DFT results

Q: What does DFT-r2SCAN give for Hf<sub>2</sub>ON<sub>2</sub> (C2/c, #15)?
A: The shortest Hf–N bond length is 2.04 Å and the shortest Hf–O bond length is 2.07 Å.